Task: estimate the vdW-DF-C09 result for ZnHfN2 in P3m1.
Answer: unit cell volume 48.02 Å³, number of atoms in the cell 4 and volume per atom 12.01 Å³

Task: estimate the DFT (r2SCAN) result for nickel germanide (NiGe) in P4/nmm.
Answer: cell volume V 51.84 Å³ and number of formula units Z 2

Q: What does hybrid DFT (HSE06) give for Cu2InGaS4 in I-42m?
A: The volume of the conventional unit cell (16 atoms) is 322.6 Å³ and the volume per atom is 20.16 Å³.

Task: estimate the DFT (PBEsol) result for LiZrGa2 in Fm-3m.
Answer: cell volume (16 atoms) 269.8 Å³

Q: What does DFT (PBE) give for PtNi in R-3m?
A: The volume of the unit cell (hexagonal axes, Z = 3) is 81.40 Å³.

Q: What does DFT (PBEsol) give for MgGeP2 in Pna21?
A: The unit cell volume (Z = 4) is 352.0 Å³.

Q: What does DFT (PBEsol) give for AgCuCoSn in Pmm2?
A: The unit cell volume is 117.0 Å³, the number of atoms in the cell is 8 and the volume per atom is 14.62 Å³.

Q: What does BEEF-vdW give for Zr2Mo in P-3m1?
A: The volume of the conventional unit cell (6 atoms) is 120.9 Å³.

Q: What does DFT (PBE) give for copper manganese tin sulfide (Cu2MnSnS4) in Fmm2?
A: The unit cell volume (32 atoms) is 661.3 Å³ and the volume per atom is 20.67 Å³.

Q: What does DFT-LDA give for Ti3Fe2Ga in P4/mmm?
A: The unit cell volume is 77.94 Å³ and the number of atoms in the cell is 6.

Task: estimate the DFT (r2SCAN) result for Na4MgF6 in R-3c.
Answer: volume of the conventional unit cell (hexagonal axes, 66 atoms) 796.0 Å³ and volume per atom 12.06 Å³

Q: What does DFT (r2SCAN) give for CoPS in Pmn21?
A: The cell volume V is 80.70 Å³ and the number of formula units Z is 2.

Task: estimate the DFT (PBE) result for Na3CuI4 in P-43m.
Answer: unit cell volume 324.6 Å³ and number of formula units Z 1

Q: What does mBEEF give for Ca2Pd6B in Fm-3m?
A: The conventional cell volume (36 atoms) is 576.0 Å³.

Task: estimate the DFT (r2SCAN) result for Ag2Ga2TeSe3 in Fmm2.
Answer: unit cell volume 837.5 Å³ and number of formula units Z 4

Task: estimate the DFT (PBEsol) result for MnFeNi2 in P4/mmm.
Answer: cell volume V 43.36 Å³ and number of formula units Z 1

Task: estimate the r2SCAN+D4 result for GST (Ge2Sb2Te5) in P3m1.
Answer: unit cell volume 275.4 Å³, number of atoms in the cell 9 and volume per atom 30.60 Å³

Task: estimate the DFT (r2SCAN) result for TiCrGaC in P6_3mc.
Answer: cell volume 99.60 Å³, number of formula units Z 2 and volume per atom 12.45 Å³

Q: What does OFR2 give for Au2ZrP2 in P-3m1?
A: The cell volume (Z = 1) is 90.50 Å³.

Task: estimate the PET-OMat-S (machine-learned potential) result for Cd3Sc3Sb3SeS2 in Cm.
Answer: cell volume (Z = 2) 759.1 Å³ and volume per atom 31.63 Å³

Task: estimate the DFT (r2SCAN) result for Mn4SnSb3 in P-6m2.
Answer: cell volume V 171.3 Å³, number of formula units Z 1 and volume per atom 21.41 Å³

Task: estimate the r2SCAN+rVV10 result for Cs2NbSeBr5 in I4mm.
Answer: cell volume (Z = 2) 606.1 Å³

Q: What does DFT (r2SCAN) give for KInSTe in Pmm2?
A: The cell volume (Z = 1) is 147.5 Å³.

Q: What does SG4 give for BeCdSi2Bi4 in I-4?
A: The cell volume V is 473.9 Å³ and the number of atoms in the cell is 16.

Q: What does DFT (PBEsol) give for AgCu2Al3O6 in C2/m?
A: The cell volume is 246.1 Å³ and the number of formula units Z is 2.

Q: What does DFT (r2SCAN) give for MoAl2 in I4/mmm?
A: The unit-cell volume (Z = 2) is 90.90 Å³.

Q: What does PET-MAD-S 1.6 (machine-learned potential) give for In3AlGaP5 in Cm?
A: The unit cell volume is 468.9 Å³ and the number of formula units Z is 2.

Q: What does r2SCAN+D4 give for potassium bromide (KBr) in R3m?
A: The cell volume (hexagonal axes, Z = 6) is 429.3 Å³.

Q: What does DFT (r2SCAN) give for DyPdGa in Pnma?
A: The unit cell volume is 232.7 Å³, the number of atoms in the cell is 12 and the volume per atom is 19.39 Å³.

Task: estimate the r2SCAN+rVV10 result for Zr3CO4 in P-3m1.
Answer: volume of the conventional unit cell 829.4 Å³ and number of formula units Z 9

Q: What does r2SCAN+rVV10 give for Pd(AsF6)2 in P-1?
A: The cell volume is 183.8 Å³, the number of atoms in the cell is 15 and the volume per atom is 12.25 Å³.

Task: estimate the DFT (PBEsol) result for SiSO in I2_12_12_1.
Answer: unit cell volume 219.4 Å³ and number of atoms in the cell 12